Calculated properties

Crystal & Symmetry & Theory & Result \\
\hline
PbCaBa & P6$_{3}$/mmc & r2SCAN meta-GGA & unit cell volume 229.4 Å³; number of formula units Z 2; volume per atom 38.24 Å³ \\
MoNbZr$_{2}$C$_{4}$ & C2/m & DFT (PBE) & volume of the unit cell (16 atoms) 188.9 Å³; volume per atom 11.81 Å³ \\
Sc6BS5 & C2/m & r2SCAN meta-GGA & unit cell volume (24 atoms) 417.1 Å³; volume per atom 17.38 Å³ \\
RuTi$_{2}$O & P6$_{3}$/mmc & r2SCAN meta-GGA & cell volume V (8 atoms) 98.56 Å³ \\
Ba3GeO & Imma & DFT (PBEsol) & volume of the unit cell (Z = 4) 594.7 Å³ \\
Ti2Co2SbAs & P-4m2 & r2SCAN+rVV10 & conventional cell volume 92.63 Å³; number of formula units Z 1; volume per atom 15.44 Å³ \\
Pd$_{8}$W & I4/mmm & DFT (PBEsol) & unit-cell volume (Z = 2) 262.5 Å³ \\
Al2NAs & P3m1 & r2SCAN meta-GGA & volume of the unit cell 63.70 Å³; number of atoms in the cell 4 \\
ZnMg$_{4}$S$_{3}$Se$_{2}$ & R3m & TM & cell volume V (hexagonal axes) 692.0 Å³; number of formula units Z 3 \\
BiCs & P4/mmm & DFT (PBEsol) & unit cell volume 76.03 Å³; number of atoms in the cell 2 \\
1T-niobium(IV) telluride & P$\bar{3}$m1 & r2SCAN+rVV10 & volume of the unit cell (Z = 1) 81.44 Å³ \\
tungsten(IV) sulfide & P6$_{3}$/mmc & r2SCAN+rVV10 & unit cell volume (Z = 2) 108.3 Å³ \\